Computed values

| compound | space group | method | reflectance trough wavelength [nm] | R_min at the reflectivity dip [%] |
|---|---|---|---|---|
| hexagonal Nb3PSe3 | P63/m | r2SCAN meta-GGA | 400 | 30 |
| tetragonal Rh3Ir2Zn | P4/mmm | r2SCAN meta-GGA | 670 | 73 |
| orthorhombic Y3CSb | Cmmm | r2SCAN meta-GGA | 480 | 35 |
| cubic PdCu3Ga8 | Pm-3m | r2SCAN meta-GGA | 610 | 61 |
| tetragonal SrPt2GaGe | P4/nmm | r2SCAN meta-GGA | 400 | 35 |
| tetragonal SrMg6In2 | P4/mmm | r2SCAN meta-GGA | 490 | 71 |
| AgAuTe2 | Immm | r²SCAN+rVV10 | 410 | 37 |
| La2Rh2Pd4B | P4/mmm | r2SCAN meta-GGA | 430 | 44 |
| cubic Sc2RuAl | Fm-3m | r2SCAN meta-GGA | 700 | 41 |
| FeCoNi2 | I4/mmm | r2SCAN meta-GGA | 440 | 61 |
| tetragonal Hf4PdAu | P4/mmm | r2SCAN meta-GGA | 470 | 49 |
| cubic VCrIrAl | F-43m | r2SCAN meta-GGA | 460 | 51 |
| tetragonal ThZn4Ga3 | P4/mmm | r2SCAN meta-GGA | 690 | 53 |
| tetragonal LaAsSe | I4/mmm | r²SCAN+rVV10 | 510 | 17 |
| orthorhombic SrAuIn4 | Pmma | r2SCAN meta-GGA | 620 | 69 |
| Ca2PdSi3 | Fmmm | r2SCAN meta-GGA | 420 | 37 |
| Mn2Cu4InSn | R-3m | r2SCAN meta-GGA | 490 | 46 |
| orthorhombic HfGa2 | Imma | r2SCAN meta-GGA | 530 | 52 |
| Ni2RuPdAl4 | R-3m | r2SCAN meta-GGA | 400 | 34 |
| SrAu4Sb | F-43m | r2SCAN meta-GGA | 560 | 46 |
| Y4CoAg | F-43m | r2SCAN meta-GGA | 530 | 55 |
| AlTa4Se8 | F-43m | r2SCAN meta-GGA | 450 | 28 |
| Heusler Ni2MnGe | - | r2SCAN meta-GGA | 700 | 37 |
| B19 MoRh | Pmma | r2SCAN meta-GGA | 690 | 58 |
| cubic LaYRuPd | F-43m | r2SCAN meta-GGA | 400 | 44 |
| tetragonal Ti3Cu4In | P4/mmm | r2SCAN meta-GGA | 400 | 36 |
| trigonal YMgInGe2 | P3m1 | r2SCAN meta-GGA | 530 | 47 |
| tetragonal Nb2Co2Pt | P4/mbm | r2SCAN meta-GGA | 560 | 54 |
| orthorhombic GdIr2B2 | Fddd | r2SCAN meta-GGA | 690 | 38 |
| tetragonal ZrRuIrSn | I-4m2 | r2SCAN meta-GGA | 730 | 45 |
| monoclinic CaY5Te6 | C2/m | r²SCAN+rVV10 | 500 | 8 |
| MgNiSn2 | Cmcm | r2SCAN meta-GGA | 420 | 57 |